DFT results

* orthorhombic CaHAs (Pnma): r²SCAN (remark: doubtful) static dielectric constant 13.5
* tetragonal InVCo2 (P4/mmm): r²SCAN mean interband ε2 from 800 to 2500 nm 25
* orthorhombic CrCl2F (Immm): r²SCAN+U+rVV10 hole mass (along b) 1.8 m_e, hole mass (along a) 3.0 m_e, hole mass (along c) 3.8 m_e
* tetragonal BeZn3Se4 (I-42m): r²SCAN electron Frohlich coupling 0.416, electron polaron binding 15 meV, electron polaron mass 0.17 m_e, hole Frohlich coupling 0.813, hole polaron binding 29 meV, mean longitudinal polar phonon 35 meV
* cubic Cu3Li (Pm-3m): r²SCAN formation energy 0.00 eV/atom
* K4Pt2Te3Se (Cm): r²SCANh calculated band gap 1.61 eV
* monoclinic CeLiKSe3 (P2_1/m): r²SCAN+rVV10 mean Bader charge (K) 0.83 e, mean Bader charge (Li) 0.87 e, mean Bader charge (Ce) 1.85 e, mean Bader charge (Se) -1.18 e
* BaZrF6 (Fm-3m): LDA calculated band gap 7.06 eV
* monoclinic GeIrS (P2_1/c): r²SCAN shear modulus 98.0 GPa, Young's modulus 243 GPa, Poisson ratio 0.24, density 9.85 g/cm³, hydrostatic bulk modulus 155 GPa, universal anisotropy index 0.36
* orthorhombic Si2N2O (110) covered by cubic Cu3VS4 (110): r²SCAN+rVV10 shortest distance across 1.86 Å
* triclinic C10H15N3S8 (P1): r²SCAN+D3(BJ) formation energy -0.05 eV/atom
* orthorhombic Sc2SrS4 (Pnma), temp. 300 K: r²SCAN lattice thermal conductivity within one 100 nm grain (a) 1.9 W/(m K), lattice thermal conductivity within one 100 nm grain (b) 4.6 W/(m K), lattice thermal conductivity within one 100 nm grain (c) 1.9 W/(m K)
* orthorhombic SrFe3P3O12 (Imma): r²SCAN+U shifted to the HSE06 gap refractive index at 589 nm (along a) 1.99, refractive index at 589 nm (along b) 1.82, refractive index at 589 nm (along c) 1.89
* tetragonal AuCeGeH (P4/nmm): r²SCAN sizes of spin moments (with spin-orbit coupling, Ce) 0.81 μB
* orthorhombic PtCrV6 (Amm2): r²SCAN formation energy -0.20 eV/atom
* hexagonal Pb3Th5 (P6_3/mcm): r²SCAN states at the Fermi level 0.63 per eV per atom
* triclinic Sn2Au3Ag2 (P-1): r²SCAN field gradient's asymmetry (Ag) 0.97, field gradient Vzz (Sn) 17.5 ×10²¹ V/m², field gradient's asymmetry (Sn) 0.22
* NaBaGaSe3 (Pnma): r²SCAN+rVV10 energy above hull 0.0 meV/atom, cohesive energy 3.92 eV/atom, density 4.63 g/cm³
* trigonal CrTeSe (P3m1): r²SCAN+rVV10 bulk modulus 39 GPa
* hexagonal WSe2 (0001) covered by hexagonal WS2 (0001), coincidence cell 2: r²SCAN+rVV10 work of separation 0.309 J/m², shortest distance across 3.43 Å, interface dipole 0.0471 eV
* RuBrCl5 (C2/c), 99Ru Mössbauer spectrum: r²SCAN+rVV10 isomer shift against Ru metal (Ru) -0.40 mm/s, quadrupole coupling (Ru) 0.53 mm/s, field gradient Vzz (Ru) 6.83 ×10²¹ V/m², field gradient's asymmetry (Ru) 0.41
* P2TeO7 (P-1), at 600 K: r²SCAN+rVV10 lattice thermal conductivity (a) 1.5 W/(m K), lattice thermal conductivity (b) 1.7 W/(m K), lattice thermal conductivity (c) 1.3 W/(m K)
* tetragonal ordered Hf0.5Zr0.5TiP (I4mm): r²SCAN plasma frequency 3.72 eV, rms Fermi velocity 4.60 ×10⁵ m/s, resistivity times mean free path 17.2 ×10⁻¹⁶ Ω m², lowest plasma frequency 2.10 eV, highest plasma frequency 4.31 eV, resistivity times mean free path along best axis 12.9 ×10⁻¹⁶ Ω m²
* trigonal VW3S6Se2 (P3m1): HSEsol largest spin moment on one atom 1.101 μB
* Co2(PO4)Cl (C2/c): r²SCAN+U energy above hull 0.0 meV/atom, density 3.94 g/cm³; vs lab value: density 3.92 g/cm³ (single crystal)
* Cu2InF6 (Pnnm): r²SCAN+U mean Bader basin volume (Cu) 11.1 Å³, mean Bader basin volume (In) 11.4 Å³, mean Bader basin volume (F) 14.7 Å³
* orthorhombic AuLaSe2 (Pnnm): GGA-PBEsol volume 27.3 Å³/atom
* trigonal nickel gallium sulfide (NiGa2S4) (P-3m1): r²SCAN+rVV10 rms displacement at 298 K (Ni, c) 0.105 Å, rms displacement at 298 K (Ni, perpendicular to c) 0.088 Å, rms displacement at 298 K (Ga, c) 0.100 Å, rms displacement at 298 K (Ga, perpendicular to c) 0.094 Å, rms displacement at 298 K (S, c) 0.100 Å, rms displacement at 298 K (S, perpendicular to c) 0.090 Å
* rhombohedral NiFeTi2Sb2 (R3m): r²SCAN mean electron effective mass 2.30 m_e
* monoclinic YAM (Y4Al2O9) (P2_1/c), F at the O position, 4e (0.19, 0.0, 0.61), under optimal growth conditions for forming this defect: r²SCAN with HSE06 band edges (remark: further charges may be stable) formation energy with Fermi level at valence band top (charge +1) -4.31 eV, formation energy with Fermi level at valence band top (charge -1) 7.66 eV
* tetragonal RbN3 (100)/cubic ZrO2 (111) interface: r²SCAN+rVV10 with HSE06 band edges valence offset (film less substrate) 0.715 eV, conduction offset (film less substrate) 1.28 eV
* tetragonal MoCu3As2 (P-4m2): r²SCAN lowest optical phonon at the zone centre (negative if imaginary) 60.36 cm⁻¹